Computed values

[DFT (r2SCAN)] Al2MnSeS3 (P1): pressure coefficient of the band gap dE_g/dP = -48.4 meV/GPa, calculated V(dE_g/dV) = 2.10 eV, calculated volume deformation potential of the minimum direct band gap = 2.79 eV, log-log slope of magnetic moment versus volume = 0.04, bulk modulus B = 43.3 GPa
[DFT (r2SCAN)] monoclinic ZrO2 (P21/c), Ca on Zr's site next to F on O's site: E(d = 4.91 Å) − E(nearest pair) for q = -1 (lowest found) = 0.56 eV, E(d = 5.02 Å) − E(nearest pair) for q = -1 (lowest found) = 0.56 eV
[r2SCAN with spin–orbit coupling] Ba2AgBi (Fm-3m), holes (remark: The undoped crystal's own electrons and holes change the coefficient by 10 μV/K or more up to 10¹⁸ per cm³ at 300 K, up to 10¹⁹ at 600 K and up to 10²⁰ at 900 K, and the second set's often at heavier doping and lower temperature too. Those values, of which some even have their sign reversed, hang on the gap, and on giving electrons and holes the same relaxation time. r2SCAN usually makes a gap too narrow. HSE06 gives these bands a gap of 0.23 eV): thermopower S with 1e+18 carriers/cm³ at room temperature = 395 μV K⁻¹, thermopower S with 1e+19 carriers/cm³ at room temperature = 292 μV K⁻¹, thermopower S with 1e+20 carriers/cm³ at room temperature = 118 μV K⁻¹, thermopower S with 1e+21 carriers/cm³ at room temperature = 50 μV K⁻¹
[DFT (r2SCAN)] Na3CuO2 (P42/mnm): K0 = 45 GPa
[r2SCAN with spin–orbit coupling] CuLiNa2Te2 (Ibam): spin-orbit splitting energy Δ0 of the valence band = 0.50 eV, spin splitting of the valence band = 0.00 meV, linear-in-k valence-band spin-splitting parameter = 0.00 eV Å, spin-splitting energy ΔE (CB) = 0.00 meV, CB spin-splitting coefficient α = 0.00 eV Å
[DFT (r2SCAN)] CuPd2Mg (I4/mmm): cell volume per atom = 14.2 Å³/atom
[r2SCAN with spin–orbit coupling] ZrPtSi (Pnma) (remark: The undoped crystal's own electrons and holes change the coefficient by 10 μV/K or more up to 10²¹ per cm³ at 300 K, up to 10²¹ at 600 K and up to 10²¹ at 900 K, and the second set's often at heavier doping and lower temperature too. Those values, of which some even have their sign reversed, hang on the overlap, and on giving electrons and holes the same relaxation time. HSE06 gives these bands no gap): Seebeck coefficient Sc of the undoped material at room temperature = -40 μV K⁻¹, Seebeck coefficient Sc of the undoped material at 600 K = -35 μV K⁻¹, Seebeck coefficient Sc of the undoped material at 900 K = -45 μV K⁻¹
[optPBE-vdW] Sn3Si13 (Cm), neutral Sn vacancy (site 1 of 3), 48-atom cell, Si-rich (remark: doubtful: it includes the strain energy of another functional's geometry): ΔEf = 2.10 eV
[r2SCAN with spin–orbit coupling] Sn3FeSr (I4mm): orbital contribution to the Sr magnetic moment with spins oriented along the c axis = -0.002 μ_B, m_orb(Sr) for M ∥ a = -0.002 μ_B
[r2SCAN+rVV10] Cu0.9Ag0.1InTe2 (I-42d), random substitutional alloy: formation energy = -0.33 eV atom⁻¹
[r2SCAN+rVV10] CuRhSrBa (R3m): mean interband ε″ (800–2500 nm) = 29
[r2SCAN+rVV10] P6/mmm ScB2(0001) on P21/c ZrO2(110) (remark: this method failed a lab check: work of separation): work of separation per unit area = 1.97 J/m^2